Calculations on RbHC4O4Cl6 (#15) with r2SCAN+rVV10 yield a layer-to-layer distance in the crystal of 9.66 Å and a minimum interatomic separation between neighbouring layers of 3.48 Å. Calculations on PdSn4S3 (#6) with r2SCAN+rVV10 yield a layer-to-layer distance in the crystal of 11.49 Å and a minimum interatomic separation between neighbouring layers of 3.39 Å.